Calculated properties

C14H14N2NiO5S2 (P-1) was studied in r2SCAN+rVV10 shifted to the HSE06 gap, where its long-wavelength index of refraction equals 1.79, its high-frequency dielectric constant equals 3.19, its index of refraction at 589 nm equals 1.83, its double refraction at long wavelengths equals 0.251, its birefringence at a wavelength of 589 nm equals 0.294 and its Abbe value equals 25.